crystal; space group; system; functional; remark; result
orthorhombic LaBO3; -; free holes; r²SCAN + SOC; -; "thermoelectric power (TEP) at 300 K with doping of 1e+18 per cubic centimetre 718 μV K⁻¹; thermoelectric power (TEP) at 300 K with doping of 1e+19 per cubic centimetre 519 μV K⁻¹; thermoelectric power (TEP) at 300 K with doping of 1e+20 per cubic centimetre 322 μV K⁻¹; thermoelectric power (TEP) at 300 K with doping of 1e+21 per cubic centimetre 128 μV K⁻¹"
CdZn2Te3; Cc; -; HSE06 + SOC; -; "intrinsic electrical conductivity in the most conductive direction divided by the relaxation time at 900 K 9.2e-05 ×10¹⁸ per Ω m s; undoped electrical conductivity over relaxation time along the second principal axis at 900 K 9.1e-05 ×10¹⁸ per Ω m s; undoped electrical conductivity over relaxation time along the third principal axis at 900 K 9e-05 ×10¹⁸ per Ω m s"
LaMg2ZnP3; No. 194; -; r²SCAN; -; "formation energy relative to the convex hull 0.0 meV atom⁻¹; cohesive energy per atom 3.71 eV/atom; ρ_calc 3.61 g/cm3"
perovskite CaSnO3 (001) grown on CuInSe2 (110); -; -; r²SCAN+rVV10; -; "ideal work of separation 1.19 J m⁻²; minimum distance across the interface d_min 2.11 angstrom; interface dipole barrier -0.779 eV"
Ca2NiCuSn4; No. 38; -; r²SCAN; -; "shear modulus 25.8 GPa; elastic modulus 68.1 GPa; Poisson's ratio 0.32; ρ_calc 6.01 g/cm3; bulk modulus (K) 61.0 GPa; elastic anisotropy index Aᵁ 1.1"
PdTe; No. 186; -; GGA-PBEsol; -; "density of electronic states g(E) within roughly 0.2 eV on either side of the Fermi level 0.819 states/eV per atom; average Fermi velocity 5.454 10⁵ m/s; ΔE (vs. P63/mmc phase) 276.1 meV atom⁻¹"
K2ThF7; No. 15; -; r²SCAN; -; "magnitude of C_Q(Th) 2849 MHz; maximum thorium nuclear quadrupole resonance (NQR) frequency 766 MHz"
C17H13AgClN3S; No. 2; -; r²SCAN+rVV10; -; "electron effective mass m_n* (density of states) 5.8 m_0; effective density of states for electrons at T = 300 K 3.5e+20 cm^-3; energy difference between the first and second conduction bands 0.02 eV; hole effective mass m_p* 14 m_0; density-of-states mass m_d* for holes 11 m_0; effective density of states at the valence band edge at 300 K 9.5e+20 cm^-3"
Ge15As21Te64 glass (at.%); -; -; r²SCAN+rVV10; a learned potential made the glass; "specific heat capacity in the harmonic approximation at 100 K 0.181 J/(g K); specific heat capacity in the harmonic approximation at 150 K 0.204 J/(g K); specific heat capacity in the harmonic approximation at 200 K 0.215 J/(g K); specific heat capacity in the harmonic approximation at 250 K 0.220 J/(g K); specific heat capacity in the harmonic approximation at 300 K 0.223 J/(g K); specific heat capacity in the harmonic approximation at 400 K 0.226 J/(g K)"
Ba3NiRu2O9; No. 164; -; r²SCAN+U; -; VB1–VB2 splitting in the spin channel of the VBM 0.00 eV
La6Pt2AuN; No. 14; -; r²SCAN; -; total m_s (with SOC) 0.89 μB per formula unit
low quartz (SiO2); -; germanium substitutional on silicon adjacent to a germanium substitutional on silicon; HSE; "Ge_Si–Ge_Si(-2) has rearranged away from the named sites; some electrons of Ge_Si–Ge_Si(-2) may be the host's own; the host may rearrange around Ge_Si–Ge_Si(-2)"; spin magnetic moment in the -2 charge state 0 Bohr magnetons
Li4CuMn3(PO4)4; No. 6; -; r²SCAN+U; -; "average Bader charge of Li 0.91 e; average Bader charge of Cu 1.30 e; average Bader charge of Mn 1.60 e; average Bader charge of P 3.86 e; average Bader charge of O -1.57 e"
ZnIn2S4; P63mc; sheet, 1 layer; PET-MAD-S 1.6+D3(BJ) (machine-learned potential); -; cleavage energy E_cl 0.57 J m⁻²
Ba2CeZnS5; No. 36; -; r²SCAN+rVV10; -; "Ce-site V_zz 9.49 ×10²¹ V/m²; EFG asymmetry parameter η at the Ce site 0.54; Zn-site V_zz 5.65 ×10²¹ V/m²; EFG asymmetry parameter η at the Zn site 0.64; magnitude of C_Q(Zn) 16.7 MHz; maximum zinc nuclear quadrupole resonance (NQR) frequency 4.68 MHz"
Ir2Si/Si (001) contact, with S segregated at the interface; -; -; r²SCAN with HSE06 band edges; this method failed its lab check; "Schottky barrier height for electrons 0.37 eV; Schottky barrier height for holes 0.75 eV"